DFT results

1. Ba2RuRhPb2 in P-4m2: PET-MAD-S 1.6 (machine-learned potential) volume of the unit cell 178.5 Å³, number of formula units Z 1
2. CuMg₃O₄ in Pm3̄m: DFT-r2SCAN unit cell volume 74.08 Å³, number of formula units Z 1
3. ordered In₀.₅Ga₀.₅Se in P3m1: PET-OMat-S+D3(BJ) (machine-learned potential) volume of the conventional unit cell (8 atoms) 214.6 Å³
4. Cu₃Ge₃Si₅As₉ in P2: DFT-r2SCAN unit cell volume (20 atoms) 422.4 Å³, volume per atom 21.12 Å³
5. In3Ga2As4Sb in R3m: PET-OMat-S (machine-learned potential) unit cell volume (hexagonal axes) 858.5 Å³, number of formula units Z 3
6. Ag₂MgGeS₄ in Pc: DFT-HSE06 volume of the unit cell 362.6 Å³, number of formula units Z 2
7. C₁₀H₈Br₂Cl₂CuN₂ in P2₁/c: r²SCAN+rVV10 unit-cell volume 621.5 Å³, number of atoms in the cell 50
8. Pd₃Te₄ in Fd3̄m: r²SCAN+rVV10 unit cell volume 1402 Å³, number of formula units Z 8
9. Co3Tl2O8 in C2/m: PET-OMat-S (machine-learned potential) volume of the conventional unit cell (26 atoms) 296.6 Å³
10. MgCdZn₃Te₅ in R3m: DFT-r2SCAN cell volume (hexagonal axes) 926.1 Å³, number of atoms in the cell 30
11. MgLa₂HfO₆ in R3: SevenNet-l3i5 (machine-learned potential) cell volume V (hexagonal axes) 402.0 Å³, number of atoms in the cell 30
12. Heusler FeCo2Ge in Fm-3m: r²SCAN+rVV10 unit cell volume 183.8 Å³, number of atoms in the cell 16
13. CdPTe3 in C2/m: PET-OMAD-S+D3(BJ) (machine-learned potential) volume of the conventional unit cell (20 atoms) 548.8 Å³
14. Co₄Ni₄As₃P in I4mm: DFT-PBEsol volume of the unit cell 281.1 Å³, number of atoms in the cell 24, volume per atom 11.71 Å³
15. MnVI₄ in P2/m: r²SCAN+U+rVV10 cell volume V 199.4 Å³, number of atoms in the cell 6
16. ordered Hf₀.₅Zr₁.₅Pt in P4mm: DFT-r2SCAN conventional cell volume (6 atoms) 118.6 Å³